Cd8Zn3IrTe12 [P1] by r²SCAN+rVV10 => cell volume V 765.4 Å³, number of atoms in the cell 24
FeTiAsSe2 [P63/mmc] by r²SCAN+rVV10 => cell volume V 194.8 Å³, number of formula units Z 2
ZrPdP [P-62m] by HISS => cell volume V 142.2 Å³, number of formula units Z 3
RbInW2O8 [P-3m1] by HSE => cell volume V 233.9 Å³, number of formula units Z 1
Cu3Au-type TiPt3 by MEAM (force field) => cell volume V 61.34 Å³, number of atoms in the cell 4, volume per atom 15.33 Å³
InGa6AlN8 [P-42m] by GGA-PBE => cell volume V (16 atoms) 193.4 Å³
Li3Ni(PO4)2 [C2/m] by r²SCAN+U => cell volume V (Z = 2) 265.7 Å³
ScZr8 [I4/mmm] by r²SCAN => cell volume V (18 atoms) 420.8 Å³
Ag8Al [I4/mmm] by PET-MAD-S 1.6 (machine-learned potential) => cell volume V (Z = 2) 308.8 Å³
Ca3Cu7ZnAg [R-3m] by GGA-PBEsol => cell volume V (hexagonal axes) 1168 Å³, number of formula units Z 6, volume per atom 16.22 Å³
Hf2AuZn2 [P4/mbm] by r²SCAN => cell volume V 175.0 Å³, number of atoms in the cell 10
ScCrW4 [Cm] by GGA-PBEsol => cell volume V (Z = 2) 185.9 Å³, volume per atom 15.50 Å³